First-principles data

B₆In₂N₅P₃ (P3m1) by DFT-HSE06 → volume 10.3 Å³/atom
CaPo (Fm-3m), temperature: 300 by Boltzmann equation in PET-MAD, on a structure that the potential relaxed and DFT didn't → off-diagonal share of the lattice thermal conductivity at 300 K in an MLIP-based BTE calculation 1.00 %, relative weight of the four-phonon channel in the scattering of phonons that carry heat, from MLIP-based Boltzmann transport at 300 K 13.0 %, Λ at κ_cum/κ_L = 0.5 (MLP-based phonon BTE, 300 K) 56.8 nm, a-axis lattice thermal conductivity at 300 K (BTE, machine-learned potential) 6.16 W/(m·K), lattice thermal conductivity along the b axis at 300 K from the Boltzmann transport equation with a machine-learning potential 6.16 W/(m·K), phonon thermal conductivity along the c axis at 300 K from the BTE with an ML potential 6.16 W/(m·K)
Cr2Cu2As3O (P4/nmm) by r2SCAN+rVV10 → modulus of the oxygen nuclear quadrupole coupling e²Qq/h 1.23 MHz, frequency of the uppermost O NQR line 0.368 MHz
Na2Mg2AsSb (P4mm) by PET-MAD-S 1.6 (machine-learned potential) → lowest optical-branch frequency at the BZ center (negative for an imaginary mode) 78.31 cm⁻¹
Mn₃CrO₈ (manganese chromium oxide) (P6₃mc) by r2SCAN+U and HSE06 → static ε_r 19.7
8H-CSi (P6₃mc) by DFT-r2SCAN → pressure coefficient dω/dp of the highest optical phonon 4.5 cm-1/GPa, Grüneisen parameter of the highest-frequency mode 1.07, lowest Grüneisen parameter among modes from 50 cm-1 upward -0.04, bulk modulus B 228 GPa; vs measured: CSi (3C, F-43m): bulk modulus = 218 GPa (XRD)
Lu6Ge4O17 (P2/c) by DFT-r2SCAN → r2SCAN electronic dielectric constant 3.42
CdGaBiSe (cadmium gallium bismuth selenide) (R3m) by PET-OMat-S (machine-learned potential) → lowest optical-branch frequency at the BZ center (negative for an imaginary mode) 31.46 cm⁻¹